1. cubic SrCaTi<sub>2</sub>O<sub>6</sub> in Fm-3m: AM05+U unit cell volume 473.5 Å³, number of formula units Z 4
2. monoclinic PdNiTe<sub>4</sub> in C2/m: SevenNet-l3i5 (machine-learned potential) unit cell volume (Z = 2) 290.6 Å³
3. triclinic NiAl(BO<sub>3</sub>)<sub>2</sub> in P-1: r²SCAN+U unit cell volume 81.50 Å³, number of atoms in the cell 10, volume per atom 8.150 Å³
4. orthorhombic Ge<sub>3</sub>SeS<sub>2</sub> in Ima2: r²SCAN+rVV10 unit cell volume (24 atoms) 530.9 Å³
5. tetragonal Bi<sub>3</sub>O<sub>2</sub>S<sub>2</sub>Cl in I4mm: r²SCAN+rVV10 unit cell volume (Z = 2) 333.6 Å³
6. triclinic C<sub>15</sub>H<sub>30</sub>O<sub>4</sub> in P1: r²SCAN+rVV10 unit cell volume (49 atoms) 355.2 Å³
7. monoclinic PtNiZn<sub>3</sub> in C2/c: MACE-MPA-0 (machine-learned potential) unit cell volume (20 atoms) 271.3 Å³
8. orthorhombic ordered Hf<sub>0.5</sub>Ti<sub>0.5</sub>Cl<sub>2</sub> in Pmn2<sub>1</sub>: r²SCAN+D4 unit cell volume (12 atoms) 254.2 Å³
9. tetragonal CsLi<sub>2</sub>Cl<sub>3</sub> in P-4m2: r²SCAN+SOC unit cell volume 151.9 Å³, number of formula units Z 1, volume per atom 25.31 Å³
10. La2YScO8 in Cm: PBEsol unit cell volume 318.9 Å³, number of formula units Z 2
11. cubic Ti<sub>4</sub>Mn<sub>16</sub>Al<sub>3</sub>Ga in P-43m: PBEsol unit cell volume (24 atoms) 285.8 Å³
12. NbCu2 in Immm: r2SCAN unit cell volume 82.48 Å³, number of formula units Z 2
13. tetragonal Pb<sub>3</sub>SnRu<sub>2</sub>O<sub>9</sub> in P4/mmm: PBEsol unit cell volume 189.8 Å³, number of formula units Z 1, volume per atom 12.65 Å³
14. titanium aluminium carbide 312 MAX phase: PET-OMat-S (machine-learned potential) unit cell volume 153.3 Å³, number of formula units Z 2
15. tetragonal Sc<sub>2</sub>AsPO<sub>8</sub> in I-4m2: SevenNet-l3i5 (machine-learned potential) unit cell volume (24 atoms) 274.4 Å³, volume per atom 11.44 Å³
16. monoclinic WAlS<sub>4</sub> in C2/m: vdW-DF3-opt2 unit cell volume (Z = 4) 436.2 Å³